{"compound": "Au1 S1 Y2", "space_group": "Cmcm", "method": "r2SCAN meta-GGA", "remark": "metallic, and in good metals electrons carry most of the heat", "bulk modulus divided by modulus of rigidity": 2.38, "v_l [km s⁻¹]": 4.43, "v_t [km s⁻¹]": 2.30, "mean acoustic wave velocity [km s⁻¹]": 2.57, "Θ_D [K]": 270, "minimum phonon thermal conductivity [W/(m·K)]": 0.62}
{"compound": "Ca5 Se6 Sn1", "space_group": "C2/m", "method": "r²SCAN+rVV10", "bulk modulus divided by modulus of rigidity": 1.57, "v_l [km s⁻¹]": 4.87, "v_t [km s⁻¹]": 2.86, "mean acoustic wave velocity [km s⁻¹]": 3.17, "Θ_D [K]": 318, "minimum phonon thermal conductivity [W/(m·K)]": 0.67}